{"formula": "orthorhombic Sb₂Te", "sg": "Cmcm", "xc": "PBEsol + spin-orbit coupling", "resistivity temperature coefficient α at 300 K [% per K]": 0.34, "77 K resistivity [μΩ cm]": 4.7, "8 nm wire resistivity at 300 K along the best of three axes [μΩ cm]": 27, "current-weighted electron mean free path at 300 K [nm]": 5.0, "transport relaxation time τtr (Drude model, 300 K) [fs]": 4.2, "κel at 300 K from the Wiedemann–Franz relation [W/(m K)]": 34}